First-principles data

Calculations on Ba2V2Se2OF2 [I4/mmm] with BEEF-vdW (remark: not the ground state) yield a total spin moment of 5.63 μB per formula unit.